First-principles data

Q: What does PET-OMat-S (machine-learned potential) give for tetragonal TaV₂Nb₂Si₁₀ (tantalum vanadium niobium silicide) (I4/mmm)?
A: The unit cell volume is 421.6 Å³, the number of formula units Z is 2 and the volume per atom is 14.05 Å³.

Task: estimate the r2SCAN result for tetragonal Sr₂AuSb (strontium gold antimonide) (P4/mmm).
Answer: unit cell volume (Z = 1) 122.7 Å³

Q: What does HSE06 give for MoMn3Ge2C2 (P3m1) (remark: doubtful: the cell isn't fully relaxed)?
A: The cell volume V is 103.0 Å³ and the number of atoms in the cell is 8.

Q: What does r2SCAN give for ThBi2 (P4/nmm)?
A: The volume of the unit cell (Z = 2) is 193.4 Å³.

Task: estimate the r²SCAN+rVV10 result for trigonal Sm-Bi compound SmBi₈ (P-3m1).
Answer: volume of the conventional unit cell 306.8 Å³ and number of formula units Z 1

Task: estimate the r²SCAN+rVV10 result for tetragonal Zn₃CrO₆ (zinc chromium oxide) (P-42₁m).
Answer: unit cell volume (20 atoms) 257.0 Å³ and volume per atom 12.85 Å³

Task: estimate the AM05 result for Hf4AlN2Te (P-6m2).
Answer: unit-cell volume 126.9 Å³ and number of atoms in the cell 8

Task: estimate the r2SCAN result for rhombohedral dicobalt triselenide (Co₂Se₃) (R-3c).
Answer: unit cell volume (hexagonal axes) 495.7 Å³, number of atoms in the cell 30 and volume per atom 16.52 Å³

Task: estimate the r²SCAN+U result for orthorhombic ZnNiGeO₄ (Imma).
Answer: unit cell volume (Z = 4) 286.7 Å³

Task: estimate the PET-OMAD-S (machine-learned potential) result for Sr2Pb (Fm-3m).
Answer: volume of the conventional unit cell (Z = 4) 510.3 Å³

Task: estimate the PBE+D3 result for Sn2S2SeTe (P3m1).
Answer: unit-cell volume 157.9 Å³ and number of formula units Z 1

Task: estimate the PET-OMat-S (machine-learned potential) result for rhombohedral PbHfS₃ (lead hafnium sulfide) (R-3c).
Answer: volume of the conventional unit cell (hexagonal axes, 30 atoms) 708.8 Å³

Task: estimate the PBEsol result for trigonal ZrMo₂SiC₄ (P3m1).
Answer: unit cell volume 101.2 Å³ and number of formula units Z 1

Task: estimate the r²SCAN+rVV10 result for tetragonal CaCd₃Se₄ (calcium cadmium selenide) (I-42m).
Answer: cell volume V 478.9 Å³ and number of atoms in the cell 16

Task: estimate the r2SCAN result for LaIrAl (P-62m).
Answer: unit cell volume (Z = 3) 188.3 Å³ and volume per atom 20.92 Å³

Q: What does SevenNet-l3i5+D3(BJ) (machine-learned potential) give for Cd4OS3 (Pmn21)?
A: The unit-cell volume (16 atoms) is 363.9 Å³.